DFT results

[r2SCAN] Al2Pd2Zn3 (space group C2/m, #12): Al NQCC (absolute value) = 3.42 MHz, highest nuclear quadrupole resonance frequency of aluminum = 0.978 MHz
[r2SCAN] CrO4Zn (space group Cmcm, #63): Cr NQCC (absolute value) = 4.23 MHz, highest nuclear quadrupole resonance frequency of chromium = 2.44 MHz
[r2SCAN] Hf2S4Ti (space group C2/m, #12): Ti NQCC (absolute value) = 16.5 MHz, highest nuclear quadrupole resonance frequency of titanium = 3.29 MHz
[r2SCAN] Ge3Ir4Sr2Zr (space group P-4m2, #115): Zr NQCC (absolute value) = 12.9 MHz, highest nuclear quadrupole resonance frequency of zirconium = 3.86 MHz
[r2SCAN] AlGaPd2Sr (space group P4/nmm, #129): Ga NQCC (absolute value) = 3.41 MHz, highest nuclear quadrupole resonance frequency of gallium = 1.70 MHz, Vzz(Al) = -0.77 ×10²¹ V/m², Al quadrupolar asymmetry parameter ηQ = 0.00, Al NQCC (absolute value) = 2.71 MHz, highest nuclear quadrupole resonance frequency of aluminum = 0.814 MHz
[r2SCAN] LaHfNi10 (space group Pmmm): Hf NQCC (absolute value) = 2004 MHz, highest nuclear quadrupole resonance frequency of hafnium = 428 MHz
[r2SCAN] La4Cu4O4SeS3 (space group P4mm): O NQCC (absolute value) = 0.530 MHz, highest nuclear quadrupole resonance frequency of oxygen = 0.159 MHz, Vzz(Se) = -2.50 ×10²¹ V/m², Se quadrupolar asymmetry parameter ηQ = 0.00
[r2SCAN] In4Mg4Sn5 (space group I4/m, #87): In NQCC (absolute value) = 33.0 MHz, highest nuclear quadrupole resonance frequency of indium = 5.50 MHz